| compound | symmetry | case | method | result |
|---|---|---|---|---|
| TiFe4Zn | F-43m | -0.8% biaxial strain in the (110) plane | PBEsol+DMFT | largest long-lived d-shell local moment in the paramagnetic state 0.901 μB; largest instantaneous d-shell magnetic moment 1.944 μB; quasiparticle mass enhancement 2.253 |
| CaAl₂Ga₄ | I4/mmm | lattice fixed to that of CaMg₂Ga₄ | r²SCAN | average nearest-neighbor distance ⟨dNN⟩ 2.791 Å; mean Al-site bond distance (CN = 10) 2.900 Å |